Ca2Si5N8 in Cc; the study of doping limits (r2SCAN, against HSE06's band edges); n-type doping limit below the CBM: 0.66 eV; p-type Fermi level limit above E_v: 0.91 eV
La2CdO4 in C2/m, no. 12; the study of doping limits (r2SCAN, against HSE06's band edges); n-type doping limit below the CBM: 0.87 eV; p-type Fermi level limit above E_v: 1.07 eV
CuZnAuSnS4 in I-4, no. 82; the study of doping limits (r2SCAN+rVV10, against HSE06's band edges); n-type doping limit below the CBM: 0.58 eV; p-type Fermi level limit above E_v: 0.57 eV
lautite (CuAsS) in Pnma, no. 62; the study of doping limits (r2SCAN, against HSE06's band edges); n-type doping limit below the CBM: -0.16 eV; p-type Fermi level limit above E_v: -1.31 eV; lower of the two doping limits, each measured into the gap from its band edge: -1.31 eV